DFT results

tetragonal MnPt(110)/orthorhombic La3TaO7(100) junction
functional: r2SCAN+rVV10
closest atomic contact across the interface: 1.94 Å
interfacial dipole energy: 3.35 eV

tetragonal In(101)/trigonal Mg4Ta2O9(0001) junction
functional: r2SCAN+rVV10
closest atomic contact across the interface: 2.40 Å
interfacial dipole energy: 0.971 eV

tetragonal Cu2CdGeTe4(001)/cubic Si(100) junction
functional: r2SCAN+rVV10
closest atomic contact across the interface: 2.26 Å
interfacial dipole energy: 0.0422 eV

Pm-3m SrTiO3(100) on P21/m ZrS3(001)
functional: r2SCAN+rVV10
closest atomic contact across the interface: 3.08 Å

P4/mmm Ba2Nb5O9(001) on R-3m KNdTe2(10-14)
functional: r2SCAN+rVV10
closest atomic contact across the interface: 2.57 Å
interfacial dipole energy: -0.93 eV

P63/mmc Zr2InN(0001) on F-43m BN(110)
functional: r2SCAN+rVV10
closest atomic contact across the interface: 2.14 Å
interfacial dipole energy: -0.624 eV

Pm-3m FeNi3(111) on Fddd RuGa2(010)
functional: r2SCAN+rVV10
closest atomic contact across the interface: 2.33 Å
interfacial dipole energy: 0.28 eV

Fm-3m ScSe(100) on Cmcm Gd3NbO7(010)
functional: r2SCAN+rVV10
closest atomic contact across the interface: 1.93 Å
interfacial dipole energy: -0.03 eV

Fd-3m TiW(100) [bcc (100)] on Fm-3m PbSe(100)
functional: r2SCAN+rVV10
closest atomic contact across the interface: 2.52 Å

Fm-3m TaC(100) on I-43d Sc4C3(100)
functional: r2SCAN+rVV10
closest atomic contact across the interface: 1.98 Å

hexagonal LaCu2(10-10)/cubic Ag2O(110) junction
functional: r2SCAN+rVV10
closest atomic contact across the interface: 2.02 Å
interfacial dipole energy: -1.66 eV

tetragonal Si3Ge(110) [diamond structure (100)]/tetragonal BiOF(001) junction
functional: r2SCAN+rVV10
closest atomic contact across the interface: 1.68 Å
interfacial dipole energy: -0.09 eV

hexagonal LaZn5(10-10)/orthorhombic CaTiO3(010) junction
functional: r2SCAN+rVV10
closest atomic contact across the interface: 2.14 Å
interfacial dipole energy: -0.762 eV

cubic GeTe(100)/trigonal TiS2(0001) junction
functional: r2SCAN+rVV10
closest atomic contact across the interface: 2.50 Å

tetragonal Sr2Nb5O9(001)/rhombohedral AgInO2(01-12) junction
functional: r2SCAN+rVV10
closest atomic contact across the interface: 2.37 Å
interfacial dipole energy: -2.53 eV

hexagonal V2AlC(0001)/tetragonal PbTiO3(100) junction
functional: r2SCAN+rVV10
closest atomic contact across the interface: 2.02 Å
interfacial dipole energy: 1.43 eV

Fm-3m LaMg3(111) on P63/mmc BN(0001)
functional: r2SCAN+rVV10
closest atomic contact across the interface: 2.95 Å
interfacial dipole energy: 0.49 eV

cubic Mo(100)/SiO2(001) (P4_12_12) junction
functional: r2SCAN+rVV10
closest atomic contact across the interface: 2.05 Å

Im-3m Nb(110) on Fm-3m CaO(100), fit 2
functional: r2SCAN+rVV10
closest atomic contact across the interface: 2.17 Å
interfacial dipole energy: 3.59 eV

Pnma CaTiO3(010) on Cmc21 SrBi2Ta2O9(100)
functional: r2SCAN+rVV10
closest atomic contact across the interface: 1.96 Å
interfacial dipole energy: -1.26 eV

rhombohedral PtCoO2(0001)/tetragonal PrSF(001) junction
functional: r2SCAN+rVV10
closest atomic contact across the interface: 2.26 Å
interfacial dipole energy: 0.421 eV

cubic Pt(100)/orthorhombic FeP2(101) junction
functional: r2SCAN+rVV10
closest atomic contact across the interface: 2.29 Å
interfacial dipole energy: 0.729 eV

cubic ZnAl2O4(111)/orthorhombic Ta3N5(110) junction
functional: r2SCAN+rVV10
closest atomic contact across the interface: 1.85 Å

SiO2(100) (P4_12_12)/cubic CaO(100) junction, fit 2
functional: r2SCAN+rVV10
closest atomic contact across the interface: 1.64 Å

hexagonal NbAu2(11-20)/tetragonal Bi2OS2(001) junction
functional: r2SCAN+rVV10
closest atomic contact across the interface: 2.42 Å

cubic MgAg(110)/rhombohedral BaB2O4(11-20) junction
functional: r2SCAN+rVV10
closest atomic contact across the interface: 2.00 Å
interfacial dipole energy: 2.52 eV

cubic Cu3TaSe4(110)/tetragonal Cu2CdSnTe4(101) junction
functional: r2SCAN+rVV10
closest atomic contact across the interface: 2.43 Å

tetragonal ZnSnAs2(100)/tetragonal MgGeP2(001) junction
functional: r2SCAN+rVV10
minimum atom–atom separation across the interface: 2.31 Å

cubic TiN(100)/orthorhombic SrGd2O4(100) junction
functional: r2SCAN+rVV10
closest atomic contact across the interface: 1.97 Å
interfacial dipole energy: 1.56 eV

cubic Ag(100)/cubic BaO(100) junction
functional: r2SCAN+rVV10
closest atomic contact across the interface: 2.80 Å
interfacial dipole energy: 1.99 eV

orthorhombic PdGe(111)/tetragonal AgAlSe2(110) junction
functional: r2SCAN+rVV10
closest atomic contact across the interface: 2.57 Å
interfacial dipole energy: -0.492 eV

hexagonal Hf(0001)/cubic C(111) junction, fit 3
functional: r2SCAN+rVV10
closest atomic contact across the interface: 2.21 Å